According to r2SCAN, ZnFeIrO₆(10-12) surface [P-31c] (O termination above 2 O, O and FeIr) has a surface energy of 1.0 J/m2.
According to r²SCAN+rVV10, Mg₅Te₄S [I-4] has a density of 3.57 g/cm³, an energy above competing phases of 28 meV/atom and a cohesive energy of 3.35 eV/atom.
According to HSE06, Rb₂Ce₂ZrSe₆ [C2/m] has a calculated band gap of 2.5 eV.
According to r2SCAN, Fe₂As₃P [Pm] has a bulk over shear modulus of 1.17, a longitudinal sound speed of 6.91 km/s, a transverse sound speed of 4.37 km/s, a mean sound speed of 4.80 km/s, a Debye temperature of 588 K and a minimum lattice thermal conductivity of 1.5 W/(m K).
At the PBEsol+DMFT at 600 K with a fixed double counting level, ScTaCo₆ [Fm-3m] (double counting: fixed, bands: pbesol, kelvin: 600) shows a magnetic ions' share of the states at the poorer edge of the gap by DMFT, taken as 0 if there is no gap or a wide band sets it of 0.00 %.
At the r²SCAN+SOC level, hole-type charge carriers in YAM (YAM) (remark: The holes are so heavy that they may hop rather than move in bands, which the calculation assumes) shows a Seebeck coefficient at 600 K (doping 1e+18 per cm³) of 830 μV/K, a Seebeck coefficient at 600 K (doping 1e+19 per cm³) of 632 μV/K, a Seebeck coefficient at 600 K (doping 1e+20 per cm³) of 434 μV/K and a Seebeck coefficient at 600 K (doping 1e+21 per cm³) of 234 μV/K.
According to r²SCAN shifted to the HSE06 gap, zinc tellurite [Pbca] has a refractive index at long wavelengths of 1.99, an electronic permittivity of 3.96, a refractive index at 589 nm of 2.04, a birefringence at long wavelengths of 0.140, a birefringence at 589 nm of 0.153 and a Abbe number of 27.
According to r2SCAN, Sr₆In₂Ga [Fmmm] has an elastic constant (C44) of 15.1 GPa, an elastic constant (C55) of 13.2 GPa and an elastic constant (C66) of 15.3 GPa.
According to r2SCAN, V₆PdGe [Pm-3] has a reflectance (450 nm) of 59 %, a reflectance (550 nm) of 63 %, a reflectance (633 nm) of 64 % and a reflectance (650 nm) of 64 %.
At the PBEsol level, lithium scandate [I4₁/amd] shows a lowest optical phonon at the zone centre (negative if imaginary) of 150.0 cm⁻¹.
At the r2SCAN level, YNi₄P₃ [P4/mmm] shows an electrons per atom (filled shells, Y 4d) of 2.4, an electrons per atom (filled shells, Ni 3d) of 8.9, a band centre from the Fermi level (filled shells, Ni 3d) of -2.41 eV, an electrons per atom (filled shells, P 3p) of 3.8 and a band centre from the Fermi level (filled shells, P 3p) of -5.39 eV.
At the r2SCAN level, Y₃Cu₄Ge₄ [Immm] shows a volume of 18 Å³/atom.